DFT results

We ran r²SCAN+rVV10 on C15H16F3NO4 (space group P-1) and found that its ΔE(VB1–VB2) is 0.13 eV. We ran r²SCAN+rVV10 on tetragonal Cs10O3Br4 (space group I4/mmm) and found that its ΔE(VB1–VB2) is 0.00 eV. We ran r²SCAN on trigonal Hg3ZrSe2F6 (space group P-3m1) and found that its ΔE(VB1–VB2) is 0.00 eV. When monoclinic KAgHfS3 (space group P21/m) is calculated with r²SCAN, the ΔE(VB1–VB2) is 0.37 eV. We ran r²SCAN+rVV10 on triclinic C26H24N2O10S2Zn (space group P-1) and found that its ΔE(VB1–VB2) is 0.02 eV. We ran r²SCAN+rVV10 on BiSnS2Cl (space group C2/m) and found that its ΔE(VB1–VB2) is 1.16 eV. We ran r²SCAN on RbSi (space group I41/acd) and found that its ΔE(VB1–VB2) is 0.08 eV. When C14H10Cl2Fe2O4Si (space group C2/c) is calculated with r²SCAN+rVV10, the ΔE(VB1–VB2) is 0.00 eV. We ran r²SCAN+rVV10 on trigonal Ag2PtI6 (space group P-31m) and found that its ΔE(VB1–VB2) is 0.00 eV. When rhombohedral CaGe(BO3)2 (space group R-3) is calculated with r²SCAN, the ΔE(VB1–VB2) is 0.01 eV. We ran r²SCAN on Ag2GeO2F2 (space group C2/m) and found that its ΔE(VB1–VB2) is 0.12 eV. When cubic K2HfTeO6 (space group Fm-3m) is calculated with r²SCAN, the ΔE(VB1–VB2) is 0.00 eV.